Calculated properties

compound  symmetry  functional  result
Se4V2Zn  I41/amd, no. 141  DFT (r2SCAN)  modulus of rigidity (G) 29.5 GPa; Young's modulus E 78.0 GPa; negative ratio of transverse to axial strain 0.32; density 5.43 g/cm3; bulk modulus 72.7 GPa; universal anisotropy 0.21
BaMo2Na2O8  C2/c, no. 15  DFT (r2SCAN)  modulus of rigidity (G) 17 GPa; Young's modulus E 45 GPa
AlLiS3Zn  P21, no. 4  DFT (r2SCAN)  modulus of rigidity (G) 28 GPa; Young's modulus E 72 GPa
CuAu5Ga4  C2/m  DFT (r2SCAN)  modulus of rigidity (G) 22.7 GPa; Young's modulus E 63.4 GPa; negative ratio of transverse to axial strain 0.40; density 12.4 g/cm3; bulk modulus 92.5 GPa; universal anisotropy 2.4
COY2  C2/c, no. 15  DFT (r2SCAN)  modulus of rigidity (G) 105 GPa; Young's modulus E 251 GPa; negative ratio of transverse to axial strain 0.20; density 5.59 g/cm3; bulk modulus 139 GPa; universal anisotropy 0.02
CsLa3Te4  R-3m, no. 166  r2SCAN+rVV10  modulus of rigidity (G) 19 GPa; Young's modulus E 49 GPa
CoErGe  Pnma, no. 62  DFT (r2SCAN)  modulus of rigidity (G) 69.9 GPa; Young's modulus E 170 GPa; negative ratio of transverse to axial strain 0.22; density 9.62 g/cm3; bulk modulus 100 GPa; universal anisotropy 0.35
MnO2Ru3Zr8  R-3m, no. 166  DFT (r2SCAN)  modulus of rigidity (G) 76 GPa; Young's modulus E 197 GPa
Sc7Co12Ni5  P-43m  DFT (r2SCAN)  modulus of rigidity (G) 38 GPa; Young's modulus E 104 GPa
GaLi3O5Si  Pna21, no. 33  DFT (r2SCAN)  modulus of rigidity (G) 52.3 GPa; Young's modulus E 131 GPa; negative ratio of transverse to axial strain 0.25; density 3.26 g/cm3; bulk modulus 88.7 GPa; universal anisotropy 0.06
Sc9C2Bi3  P-3m1  DFT (r2SCAN)  modulus of rigidity (G) 45.5 GPa; Young's modulus E 116 GPa; negative ratio of transverse to axial strain 0.27; density 6.15 g/cm3; bulk modulus 83.8 GPa; universal anisotropy 0.46
Rh6CuZn5  Immm  DFT (r2SCAN)  modulus of rigidity (G) 77.8 GPa; Young's modulus E 206 GPa; negative ratio of transverse to axial strain 0.33; density 10.6 g/cm3; bulk modulus 198 GPa; universal anisotropy 1.2